First-principles data

HfSc3Ru6Ni2 (space group R3m) by DFT-r2SCAN → unit cell volume (hexagonal axes, Z = 3) 558.2 Å³
Ga3Ca3Ge2SbO14 (space group P321) by SG4 → unit-cell volume (Z = 1) 291.3 Å³
Ti2SrBaO6 (space group Pm) by DFT-PBEsol → unit-cell volume 122.8 Å³, number of atoms in the cell 10
SnGeO4 (space group P-421m) by MACE-MPA-0+D3(BJ) (machine-learned potential) → conventional cell volume 131.1 Å³, number of formula units Z 2